DFT results

| Crystal | Space group | Method | Incompressibility [GPa] | expt. |
|---|---|---|---|---|
| rhombohedral samarium aluminate | - | DFT (r2SCAN) | 211 | SmAlO3 (perovskite, Pnma): bulk modulus = 198 GPa (isotropic aggregate) |
| lanthanum cobalt sulfide LaCoS₃ | Pnma | DFT (r2SCAN) | 98 | - |
| Co-Pd-Pt compound Co₄PdPt | Cm | EAM (force field) | 199 | - |
| lanthanum yttrium rhodium oxide La₂YRhO₆ | P2₁/c | DFT (r2SCAN) | 169 | - |
| Ca5Pd6Ge6 | Im-3m | DFT (r2SCAN) | 80 | - |
| BaSrBiCl | Cm | DFT (PBEsol) | 22 | - |
| Ba₂Sr₃O(O₂)₄ | C2/m | DFT (r2SCAN) | 81 | - |
| potassium yttrium bismuth selenide K₂YBiSe₄ | P2/m | DFT (PBEsol) | 37 | - |
| MgMnF5 | P-1 | r²SCAN+U | 61 | - |
| ordered Hf₀.₅Ti₀.₅Cu₂ | Cmmm | DFT (r2SCAN) | 148 | - |
| BaF4 | P21/m | DFT (r2SCAN) | 65 | - |
| Ba-Mg-Zn compound BaMg₇Zn₅ | Imm2 | DFT (r2SCAN) | 47 | - |
| scandium tungsten ruthenium silicide Sc₂WRu₅Si₂ | P4/mbm | DFT (r2SCAN) | 228 | - |
| Bi2Sb2Te3 | R-3m | r²SCAN+rVV10 | 35 | - |
| Sc-Co-In compound Sc₁₁Co₄In₉ | Cmmm | r²SCAN+rVV10 | 84 | - |
| V₂Te₂O₉ | P2₁/c | DFT (r2SCAN) | 34 | - |